DFT results

Pt4PdNi5 (P4/mmm)
functional: r2SCAN
conventional cell volume (10 atoms): 130.8 Å³

Y2Se3 (R-3c)
functional: PBEsol
unit cell volume (hexagonal axes): 839.8 Å³
number of atoms in the cell: 30

ScFeGe (I4/mmm)
functional: PBEsol
unit cell volume: 187.7 Å³
number of atoms in the cell: 12

Co5CuIn6 (Cmmm)
functional: PBEsol
volume of the unit cell: 356.2 Å³
number of formula units Z: 2

TiFeCuSn (F-43m)
functional: r2SCAN
volume of the conventional unit cell (16 atoms): 236.6 Å³
volume per atom: 14.79 Å³

Cu8SnGe (P422)
functional: r²SCAN+SOC
cell volume V: 140.5 Å³
number of formula units Z: 1

Y6BiO12 (R-3)
functional: MACE-MPA-0 (machine-learned potential)
cell volume V (hexagonal axes, Z = 3): 820.6 Å³
volume per atom: 14.40 Å³

GeSi3 (P-4m2)
functional: PBEsol
unit-cell volume: 82.45 Å³
number of formula units Z: 1
volume per atom: 20.61 Å³